compound  space group  functional  result
tetragonal AlGaSSe2  P43  SG4  cell volume (20 atoms) 538.1 Å³
MgLaNi2P2  P-3m1  LDA  unit cell volume (Z = 1) 91.45 Å³
rhombohedral InZn2  R-3m  LDA  unit cell volume (hexagonal axes, Z = 3) 172.2 Å³; volume per atom 19.13 Å³
orthorhombic BiSbS3  Pmn21  r2SCAN+rVV10  unit-cell volume (Z = 4) 499.0 Å³
Y3PdGe3  C2/m  r²SCAN  unit cell volume 599.2 Å³; number of formula units Z 4
hexagonal InScO3  P63/mmc  LDA  unit-cell volume (Z = 2) 124.3 Å³; volume per atom 12.43 Å³
zircon-type HfSiO4  -  PET-OMat-S+D3(BJ) (machine-learned potential)  unit cell volume (Z = 4) 259.5 Å³; volume per atom 10.81 Å³
cubic ordered Sr0.5Ca0.5Cd  Fm-3m  HSE06  unit cell volume 502.6 Å³; number of atoms in the cell 16; volume per atom 31.41 Å³
NiAs-type CoS  P63/mmc  revTPSS  unit cell volume (4 atoms) 48.53 Å³
trigonal CaAu2AgZn2  P-3m1  r²SCAN  unit-cell volume (6 atoms) 114.3 Å³
Zn6STeSe4  C2/m  PBEsol  volume of the unit cell (24 atoms) 448.7 Å³
monoclinic Ge8VAs7Te20  Cm  r2SCAN+rVV10  volume of the conventional unit cell 1963 Å³; number of atoms in the cell 72
orthorhombic Mg2CoZn  Imm2  r²SCAN  cell volume 128.1 Å³; number of atoms in the cell 8
hexagonal CO2  P6422  PET-OMAD-S (machine-learned potential)  cell volume V (Z = 3) 72.53 Å³
NaB15  Imma  AM05  volume of the conventional unit cell (Z = 4) 498.6 Å³
NaAl5Ti2O12  Pbam  HSE06  conventional cell volume (40 atoms) 404.8 Å³